First-principles data

| formula | theory | remark | result |
|---|---|---|---|
| melt-quenched amorphous Si–Zn–Zr–O (20.1 at.% Si, 13.6 at.% Zn, 4.2 at.% Zr and 62.1 at.% O) | r2SCAN with HSE06's shift | a learned potential made the glass | calculated Tauc-plot optical bandgap 5.200 eV; n(633 nm) 1.683 |
| amorphous Si78Al22 oxynitride with 49% N | r2SCAN with HSE06's shift | a learned potential made the glass | calculated Tauc-plot optical bandgap 5.097 eV; n(633 nm) 1.798 |
| melt-quenched amorphous Si–Al–O (26.4 at.% Si, 8.3 at.% Al and 65.3 at.% O) | r2SCAN with HSE06's shift | a learned potential made the glass | calculated Tauc-plot optical bandgap 6.704 eV; n(633 nm) 1.479 |
| melt-quenched amorphous Ge–Zn–Ti–O (17.3 at.% Ge, 12.8 at.% Zn, 7.5 at.% Ti and 62.4 at.% O) | r2SCAN with HSE06's shift | a learned potential made the glass | calculated Tauc-plot optical bandgap 4.370 eV; n(633 nm) 1.936 |
| amorphous Si73Ca19Y8 oxide | r2SCAN with HSE06's shift | a learned potential made the glass | calculated Tauc-plot optical bandgap 6.700 eV; n(633 nm) 1.576 |
| melt-quenched amorphous Pb–Ti–Te–O (8.7 at.% Pb, 6.2 at.% Ti, 21.4 at.% Te and 63.8 at.% O) | r2SCAN with HSE06's shift | a learned potential made the glass | calculated Tauc-plot optical bandgap 3.480 eV; n(633 nm) 2.236 |
| melt-quenched amorphous Si–B–Ge–O (15.8 at.% Si, 10.5 at.% B, 8.8 at.% Ge and 64.9 at.% O) | r2SCAN with HSE06's shift | a learned potential made the glass | calculated Tauc-plot optical bandgap 6.297 eV; n(633 nm) 1.488 |
| amorphous Hf40Zr40Y20 oxynitride with 19% N | r2SCAN with HSE06's shift | a learned potential made the glass | calculated Tauc-plot optical bandgap 3.715 eV; n(633 nm) 2.266 |
| amorphous Si61Mg39 oxide | r2SCAN with HSE06's shift | a learned potential made the glass | calculated Tauc-plot optical bandgap 6.081 eV; n(633 nm) 1.546 |
| amorphous Ta40La36Hf24 oxide | r2SCAN with HSE06's shift | a learned potential made the glass | calculated Tauc-plot optical bandgap 5.012 eV; n(633 nm) 2.089 |
| melt-quenched amorphous Al–Hf–Zr–O (31.2 at.% Al, 5.4 at.% Hf, 1.9 at.% Zr and 61.5 at.% O) | r2SCAN with HSE06's shift | a learned potential made the glass | calculated Tauc-plot optical bandgap 5.651 eV; n(633 nm) 1.781 |
| melt-quenched amorphous Si–Mg–O–N (28.4 at.% Si, 15.3 at.% Mg, 24.8 at.% O and 31.5 at.% N) | r2SCAN with HSE06's shift | a learned potential made the glass | calculated Tauc-plot optical bandgap 5.104 eV; n(633 nm) 1.827 |
| amorphous Hf59Zr41 oxynitride with 39% N | r2SCAN with HSE06's shift | a learned potential made the glass | calculated Tauc-plot optical bandgap 3.335 eV; n(633 nm) 2.440 |
| melt-quenched amorphous La–Zr–Al–Hf–O–N (18.6 at.% La, 9.5 at.% Zr, 5.7 at.% Al, 4.2 at.% Hf, 58.3 at.% O and 3.7 at.% N) | r2SCAN with HSE06's shift | a learned potential made the glass | calculated Tauc-plot optical bandgap 4.525 eV; n(633 nm) 2.074 |
| amorphous As19P15Sb10Te56 | r2SCAN with HSE06's shift | a learned potential made the glass; this method failed a lab check: Tauc gap, between like materials | calculated Tauc-plot optical bandgap 0.589 eV |
| melt-quenched amorphous AgGeSeS (atomic ratio Ag:Ge:Se:S = 11:20:47:22) | r2SCAN with HSE06's shift | a learned potential made the glass; this method failed a lab check: Tauc gap, between like materials | calculated Tauc-plot optical bandgap 1.318 eV |